When sodium dithionate (Na₂S₂O₆) [C2/m, no. 12] is calculated with PBE, the conventional cell volume (Z = 2) is 275.6 Å³.
When SiP2O7 [Pa-3] is calculated with HSEsol, the conventional cell volume (40 atoms) is 445.2 Å³.
When Al₃WTi₂ [Cmmm, no. 65] is calculated with r2SCAN, the conventional cell volume (Z = 2) is 187.4 Å³.
We ran r2SCAN on Ga₉Cu₄Mn₂ [P3̄m1, no. 164] and found that its conventional cell volume is 225.4 Å³ and its number of formula units Z is 1.
We ran r2SCAN on Hf₁₄Ge₃N₁₂ [P6̄m2, no. 187] and found that its conventional cell volume (Z = 1) is 373.2 Å³.
We ran r2SCAN on pyrochlore Hf₂Pr₂O₇ and found that its conventional cell volume (88 atoms) is 1234 Å³.
When Ga₂Ta₃B₂ [Immm, no. 71] is calculated with HSE12, the conventional cell volume (14 atoms) is 183.1 Å³.
We ran rVV10 on ZnYNS [R3̄m, no. 166] and found that its conventional cell volume (hexagonal axes) is 433.5 Å³, its number of atoms in the cell is 24 and its volume per atom is 18.06 Å³.
We ran PBEsol on VK₂FCl₄ [P4/mmm, no. 123] and found that its conventional cell volume (8 atoms) is 199.2 Å³ and its volume per atom is 24.90 Å³.
When ordered Sc₄.₅In₁.₅N [P3̄m1, no. 164] is calculated with r2SCAN, the conventional cell volume is 270.6 Å³ and the number of atoms in the cell is 14.
We ran r2SCAN on MnLa₂BaO₅ [P4/mbm, no. 127] and found that its conventional cell volume (18 atoms) is 285.8 Å³.
We ran HSE06 on chalcopyrite magnesium silicon arsenide and found that its conventional cell volume is 374.4 Å³, its number of formula units Z is 4 and its volume per atom is 23.40 Å³.
We ran PET-OMat-S (machine-learned potential) on ordered WSi₀.₅Ge₀.₅ [Cmmm, no. 65] and found that its conventional cell volume is 122.0 Å³ and its number of atoms in the cell is 8.
When NiPtV [P6̄m2, no. 187] is calculated with PET-OMat-S (machine-learned potential), the conventional cell volume is 39.48 Å³, the number of atoms in the cell is 3 and the volume per atom is 13.16 Å³.
We ran PBE on L12 Pd3Pt [Pm-3m] and found that its conventional cell volume is 61.38 Å³ and its number of atoms in the cell is 4.
When Pd₂ZrZn [P6₃/mmc, no. 194] is calculated with r2SCAN, the conventional cell volume is 135.5 Å³ and the number of atoms in the cell is 8.
We ran r²SCAN+D3(BJ)-ATM on osmium monoboride (OsB) [I4₁md, no. 109] and found that its conventional cell volume is 82.53 Å³ and its number of formula units Z is 4.
When Cd₂MgS₂Te [Cm, no. 8] is calculated with SevenNet-0 (machine-learned potential), the conventional cell volume is 338.2 Å³ and the number of atoms in the cell is 12.
We ran r²SCAN+rVV10 on CsFr₂Sb [Fm3̄m, no. 225] and found that its conventional cell volume is 785.0 Å³ and its number of atoms in the cell is 16.
When CaSc2S4 [Cmcm] is calculated with r2SCAN, the conventional cell volume is 582.1 Å³ and the number of atoms in the cell is 28.
When TaO₅N [I4/m, no. 87] is calculated with r²SCAN+rVV10, the conventional cell volume is 847.8 Å³ and the number of atoms in the cell is 56.
We ran r²SCAN+rVV10 on Ni₂La₂Te [P6₃/mmc, no. 194] and found that its conventional cell volume is 247.1 Å³ and its number of formula units Z is 2.
We ran r2SCAN on Ir₃Np [Pm3̄m, no. 221] and found that its conventional cell volume (Z = 1) is 66.12 Å³.
When Zn5O2(AsO4)2 [P-1] is calculated with r²SCAN+U, the conventional cell volume is 201.6 Å³, the number of atoms in the cell is 17 and the volume per atom is 11.86 Å³.